DFT results

At the PBEsol level, monoclinic NaCuMnSe2 in No. 8 (remark: doubtful) shows an electron effective mass of 0.19 mₑ.